{"formula": "YSc₂Sn", "sg": "Cmcm, No. 63", "xc": "r²SCAN", "energy above hull (E_hull) [meV atom⁻¹]": 23, "cohesive energy [eV/atom]": 4.41, "N(E_F) [per eV per atom]": 0.65, "band-structure Sommerfeld coefficient γ_band [mJ/(mol K²)]": 6.08, "crystallographic density D_x [g/cc]": 4.70, "DFT+SOC formation energy [eV/atom]": -0.550}
{"formula": "Mg₃BN₃", "sg": "P4/mmm, No. 123", "case": "at 10 GPa", "xc": "PET-OMAD-S (machine-learned potential)", "entropy at 298.15 K [J/(mol K)]": 94.71}